Simulation summary

Task: estimate the r²SCAN+rVV10 result for ClH2O2Yb (space group P2_1/m).
Answer: ΔEf -2.16 eV per atom

Q: What does r2SCAN meta-GGA give for BCu6N (space group P-3m1)?
A: The ΔEf is -0.28 eV per atom.

Q: What does r²SCAN+U give for CuMgO4Rh (space group Imma)?
A: The ΔEf is -1.48 eV per atom.

Q: What does r²SCAN+rVV10 give for Cl2H6Li3O6Sb (space group C2)?
A: The ΔEf is -1.52 eV per atom.